At the r2SCAN meta-GGA level, HfGeSe4 (space group I4_1/a) shows a cell volume (Z = 4) of 545.9 Å³.

According to PET-OMat-S (machine-learned potential), Cu2Ni (space group P-3m1) has a unit cell volume (3 atoms) of 34.05 Å³ and a volume per atom of 11.35 Å³.

At the r2SCAN+U level, CuMnTaO6 (space group P4_2nm) shows a unit cell volume (Z = 2) of 184.7 Å³.

According to rVV10, Nb3TeSe8 (space group C2/m) has a cell volume V of 582.4 Å³, a number of formula units Z of 2 and a volume per atom of 24.26 Å³.

At the r2SCAN+rVV10 level, Ag3Sn2Si3P6 (space group I-43m) shows a unit cell volume (56 atoms) of 1113 Å³ and a volume per atom of 19.87 Å³.

According to LDA+U, CsCoO2 (space group P4/nmm) (remark: not the ground state; doubtful: it relaxed to a cell whose proportions differ from the given one's by over 8%) has a conventional cell volume of 128.5 Å³ and a number of atoms in the cell of 8.

At the r2SCAN meta-GGA level, CsPt2Ge (space group P63/mmc) shows a unit cell volume (8 atoms) of 218.1 Å³.

At the r2SCAN meta-GGA level, RbK5Si6B18 (space group P3m1) shows a conventional cell volume of 391.5 Å³ and a number of formula units Z of 1.

According to r2SCAN+rVV10, LaCoSi3 (space group Fmm2) has a cell volume (20 atoms) of 332.3 Å³.

At the r2SCAN meta-GGA level, Nb2Sn (space group I4/mmm) shows a cell volume V (6 atoms) of 115.0 Å³.

According to DFT (PBE), Pb2BiTaO6 (space group P4/mmm) has a conventional cell volume (Z = 1) of 156.7 Å³.

According to r2SCAN meta-GGA, KIrO2 (space group P6_3/mmc) (remark: doubtful: two programs disagree under PBEsol) has a conventional cell volume of 103.9 Å³ and a number of formula units Z of 2.

According to WC, Ba2CdF6 (space group Immm) has a unit-cell volume of 309.8 Å³, a number of formula units Z of 2 and a volume per atom of 17.21 Å³.

At the PET-OMat-S (machine-learned potential) level, Cd3SnS2Te2 (space group Pmm2) shows a cell volume V (Z = 1) of 205.9 Å³ and a volume per atom of 25.73 Å³.

At the r2SCAN meta-GGA level, TaNbBi2O10 (space group Amm2) shows a cell volume V of 505.7 Å³, a number of formula units Z of 2 and a volume per atom of 18.06 Å³.

According to HSE06 hybrid DFT, Hf2ZrO (space group Cc) has a cell volume (Z = 4) of 279.2 Å³.